| crystal | space group | theory | result |
|---|---|---|---|
| cubic thallium(III) oxide | - | r2SCAN+rVV10 | elongation of the equilibrium crystal habit 1; flatness of the Wulff polyhedron 1; Wulff area fraction of the main facet family 91 %; weighted surface energy γ̄ (Wulff shape) 0.864 J/m^2; formation energy of a 5 nm nanoparticle -0.735 eV/atom; Wulff crystal sphericity 0.88 |
| L12 trinickel silicide | - | DFT (r2SCAN) | elongation of the equilibrium crystal habit 1; flatness of the Wulff polyhedron 1; Wulff area fraction of the main facet family 52 %; weighted surface energy γ̄ (Wulff shape) 2.33 J/m^2; formation energy of a 5 nm nanoparticle -0.246 eV/atom; Wulff crystal sphericity 0.95 |
| In6 O12 W1 | R-3 | DFT (r2SCAN) | elongation of the equilibrium crystal habit 1; flatness of the Wulff polyhedron 1.269; Wulff area fraction of the main facet family 48 %; weighted surface energy γ̄ (Wulff shape) 0.97 J/m^2; formation energy of a 5 nm nanoparticle -1.840 eV/atom; Wulff crystal sphericity 0.88 |
| La2 Ni4 Sc1 Th1 | P21/m | DFT (r2SCAN) | elongation of the equilibrium crystal habit 1.09; flatness of the Wulff polyhedron 1.77; Wulff area fraction of the main facet family 46 %; weighted surface energy γ̄ (Wulff shape) 0.86 J/m^2; formation energy of a 5 nm nanoparticle -0.179 eV/atom; Wulff crystal sphericity 0.85 |
| Ba1 Ir2 Ni1 | R3m | DFT (r2SCAN) | elongation of the equilibrium crystal habit 1; flatness of the Wulff polyhedron 1.52; Wulff area fraction of the main facet family 26 %; weighted surface energy γ̄ (Wulff shape) 1.351 J/m^2; formation energy of a 5 nm nanoparticle 0.040 eV/atom; Wulff crystal sphericity 0.93 |
| S4 Sc4 Se1 | C2/m | r2SCAN+rVV10 | elongation of the equilibrium crystal habit 1.05; flatness of the Wulff polyhedron 1.038; Wulff area fraction of the main facet family 62 %; weighted surface energy γ̄ (Wulff shape) 0.71 J/m^2; formation energy of a 5 nm nanoparticle -2.023 eV/atom; Wulff crystal sphericity 0.83 |
| N4 Pr6 Zn1 | Cmcm | DFT (r2SCAN) | elongation of the equilibrium crystal habit 1.06; flatness of the Wulff polyhedron 1.002; Wulff area fraction of the main facet family 40 %; weighted surface energy γ̄ (Wulff shape) 0.91 J/m^2; formation energy of a 5 nm nanoparticle -0.982 eV/atom; Wulff crystal sphericity 0.92 |
| orthorhombic TiNiSi | Pnma | DFT (r2SCAN) | elongation of the equilibrium crystal habit 1; flatness of the Wulff polyhedron 1.052; Wulff area fraction of the main facet family 29 %; weighted surface energy γ̄ (Wulff shape) 2.40 J/m^2; formation energy of a 5 nm nanoparticle -0.622 eV/atom; Wulff crystal sphericity 0.95 |
| ordered HgSn0.5Ge0.5As2 | I-4 | r2SCAN+rVV10 | elongation of the equilibrium crystal habit 1.01; flatness of the Wulff polyhedron 1; Wulff area fraction of the main facet family 25 %; weighted surface energy γ̄ (Wulff shape) 0.61 J/m^2; formation energy of a 5 nm nanoparticle 0.113 eV/atom; Wulff crystal sphericity 0.97 |
| Ga1 O4 Ru1 | P21/c | DFT (r2SCAN) | elongation of the equilibrium crystal habit 1.44; flatness of the Wulff polyhedron 1.02; weighted surface energy γ̄ (Wulff shape) 1.202 J/m^2; formation energy of a 5 nm nanoparticle -1.360 eV/atom |